Simulation summary

Crystal	Space group	Theory	Result
Os2DySi2	I4/mmm	r2SCAN	dysprosium 5d density of states at the Fermi energy per eV per dysprosium atom 0.55; osmium 5d density of states at the Fermi energy per eV per osmium atom 0.69; silicon 3p density of states at the Fermi energy per eV per silicon atom 0.14
AgDyGe	P-62m	r2SCAN	dysprosium 5d density of states at the Fermi energy per eV per dysprosium atom 0.19; silver 4d density of states at the Fermi energy per eV per silver atom 0.015; germanium 4s density of states at the Fermi energy per eV per germanium atom 0.002; germanium 4p density of states at the Fermi energy per eV per germanium atom 0.071
Sr2Au2Al	Fdd2	r2SCAN	strontium 4d density of states at the Fermi energy per eV per strontium atom 0.70; gold 5d density of states at the Fermi energy per eV per gold atom 0.077; aluminum 3p density of states at the Fermi energy per eV per aluminum atom 0.83
PdCsH2	Cmcm	r2SCAN	palladium 4d density of states at the Fermi energy per eV per palladium atom 0.12; hydrogen 1s density of states at the Fermi energy per eV per hydrogen atom 0.073
SnIn2Ni3	P6/mmm	r2SCAN	nickel 3d density of states at the Fermi energy per eV per nickel atom 0.77; indium 5s density of states at the Fermi energy per eV per indium atom 0.031; indium 5p density of states at the Fermi energy per eV per indium atom 0.35; tin 5s density of states at the Fermi energy per eV per tin atom 0.041; tin 5p density of states at the Fermi energy per eV per tin atom 0.31
YNi3Zn9	C2/m	r2SCAN	yttrium 4d density of states at the Fermi energy per eV per yttrium atom 1.24; nickel 3d density of states at the Fermi energy per eV per nickel atom 0.50; zinc 3d density of states at the Fermi energy per eV per zinc atom 0.011
Ba12Au5In	Immm	r2SCAN	barium 5d density of states at the Fermi energy per eV per barium atom 0.78; gold 5d density of states at the Fermi energy per eV per gold atom 0.037; indium 5s density of states at the Fermi energy per eV per indium atom 0.012; indium 5p density of states at the Fermi energy per eV per indium atom 0.78
Hg3NaRb4F12	Im-3m	r2SCAN	mercury 5d density of states at the Fermi energy per eV per mercury atom 0.61; fluorine 2p density of states at the Fermi energy per eV per fluorine atom 0.28
Pt12NbMg3	P4/mmm	r2SCAN	niobium 4d density of states at the Fermi energy per eV per niobium atom 0.36; platinum 5d density of states at the Fermi energy per eV per platinum atom 0.77
Sr2RhGe2	C2/m	r2SCAN	strontium 4d density of states at the Fermi energy per eV per strontium atom 0.32; rhodium 4d density of states at the Fermi energy per eV per rhodium atom 0.44; germanium 4s density of states at the Fermi energy per eV per germanium atom 0.020; germanium 4p density of states at the Fermi energy per eV per germanium atom 0.37
Zn16CoSc2	R3m	r2SCAN	scandium 3d density of states at the Fermi energy per eV per scandium atom 1.05; cobalt 3d density of states at the Fermi energy per eV per cobalt atom 0.71; zinc 3d density of states at the Fermi energy per eV per zinc atom 0.008
Al4Ru3Ni	Pmmm	r2SCAN	nickel 3d density of states at the Fermi energy per eV per nickel atom 0.30; ruthenium 4d density of states at the Fermi energy per eV per ruthenium atom 0.95; aluminum 3p density of states at the Fermi energy per eV per aluminum atom 0.13